We ran r2SCAN on Au₂NiAl (P4mm) and found that its bulk modulus K is 160 GPa.